First-principles data

optB86b-vdW predicts that praseodymium oxyiodide (P4/nmm, No. 129) has a unit cell volume (6 atoms) of 154.3 Å³.
r²SCAN gives SrHgF4 (P4/mmm) a unit cell volume of 91.65 Å³, a number of formula units Z of 1 and a volume per atom of 15.28 Å³.
DFT-LDA predicts that epsilon-Ti2N (P42/mnm) has a unit cell volume (6 atoms) of 70.88 Å³ and a volume per atom of 11.81 Å³.
r²SCAN gives TaCrC (tantalum chromium carbide) (P3m1, No. 156) (remark: doubtful: the cells may be in different spin or electronic states, so their differences needn't come from the stated change) a unit cell volume of 35.35 Å³, a number of formula units Z of 1 and a volume per atom of 11.78 Å³.
r²SCAN predicts that Nb3Zn3C (Fd-3m) has a unit cell volume (Z = 16) of 1609 Å³ and a volume per atom of 14.37 Å³.
GGA-PBEsol gives intermetallic Ni2AuZn (C2/m, No. 12) a unit cell volume of 101.1 Å³ and a number of atoms in the cell of 8.
GGA-PBEsol predicts that TiB2 (I41/amd) has a unit cell volume of 99.89 Å³ and a number of formula units Z of 4.
PET-MAD-S 1.6 (machine-learned potential) gives BaAuGaGe2 (barium gold gallium germanide) (I-4m2, No. 119) a unit cell volume (10 atoms) of 226.4 Å³.
r²SCAN gives CsNaRh4As4 (P4/mmm) a unit cell volume of 215.9 Å³ and a number of formula units Z of 1.
r²SCAN gives intermetallic Cu8Bi (I4/mmm, No. 139) a unit cell volume (18 atoms) of 238.5 Å³.
GGA-PBEsol predicts that NaLiS (F-43m) has a unit cell volume (12 atoms) of 232.8 Å³.
GGA-PBE gives cubic tin telluride a unit cell volume (8 atoms) of 267.6 Å³ and a volume per atom of 33.45 Å³.
PET-OMat-S (machine-learned potential) predicts that langasite-type Ba3Ga3NbO14Si2 has a unit cell volume (23 atoms) of 342.0 Å³.
r2SCAN+U predicts that NaFe2F6 (sodium iron fluoride) (P2, No. 3) has a unit cell volume (Z = 2) of 224.3 Å³.
rVV10 gives Nb2Mo3Se10 (niobium molybdenum selenide) (Cm, No. 8) a unit cell volume of 653.6 Å³ and a number of formula units Z of 2.
r²SCAN gives intermetallic VRu3 (C2/m, No. 12) a unit cell volume of 216.3 Å³, a number of formula units Z of 4 and a volume per atom of 13.52 Å³.
r2SCAN+rVV10 predicts that Mo3S2Te4 (P3m1, No. 156) has a unit cell volume of 206.1 Å³ and a number of formula units Z of 1.
SevenNet-0 (machine-learned potential) predicts that InAlSe3 (C2/m) has a unit cell volume (20 atoms) of 500.5 Å³.
r²SCAN predicts that BaSrAu (Pbca) has a unit cell volume of 974.4 Å³ and a number of formula units Z of 8.
GGA-PBEsol gives intermetallic Hf2W7 (P-3m1, No. 164) a unit cell volume of 147.9 Å³ and a number of atoms in the cell of 9.
r²SCAN predicts that AlAs2B (R3m, No. 160) has a unit cell volume (hexagonal axes, 12 atoms) of 219.6 Å³.
r2SCAN+U+rVV10 gives MnSnI4 (manganese tin iodide) (C2/m, No. 12) a unit cell volume (Z = 2) of 451.1 Å³.
r²SCAN gives KPtTaTe3 (potassium platinum tantalum telluride) (Cmcm, No. 63) a unit cell volume of 671.3 Å³ and a number of atoms in the cell of 24.
PBE+D3 gives spinel ZnCr2S4 (Fd-3m) (remark: D3 may have made this false) a unit cell volume (Z = 8) of 989.5 Å³.